Simulation summary

## Li3NiOF3 (P4/mmm)
r²SCAN+U fit to orders, Monte Carlo results
T_N (fit to magnetic configurations): 141 K